First-principles data

We ran GGA-PBEsol on NbRhSi (F4̄3m, #216) and found that its unit-cell volume (Z = 4) is 199.6 Å³ and its volume per atom is 16.63 Å³.
We ran SevenNet-0 (machine-learned potential) on CrAsO₄ (Cmcm, #63) (remark: not the ground state) and found that its conventional cell volume (24 atoms) is 285.0 Å³.
We ran r²SCAN on Li₂IrPtCd₂In₂ (P4̄m2, #115) and found that its conventional cell volume (8 atoms) is 136.3 Å³.
We ran r²SCAN on Re2CoNiSi2 (Cmcm) and found that its unit cell volume is 279.8 Å³, its number of atoms in the cell is 24 and its volume per atom is 11.66 Å³.
We ran GGA-PBEsol on Co₇Pt (Fm3̄m, #225) and found that its cell volume V is 354.9 Å³, its number of atoms in the cell is 32 and its volume per atom is 11.09 Å³.
We ran Tersoff (force field) on SiO2 (C2/c) and found that its unit cell volume is 383.8 Å³, its number of atoms in the cell is 24 and its volume per atom is 15.99 Å³.
We ran optB88-vdW on In2GaYN4 (Pm) and found that its volume of the conventional unit cell is 125.1 Å³, its number of formula units Z is 1 and its volume per atom is 15.64 Å³.
When Pt₃Se₄Te₂ (C2/m, #12) is calculated with GGA-PBE, the volume of the unit cell is 422.0 Å³ and the number of formula units Z is 2.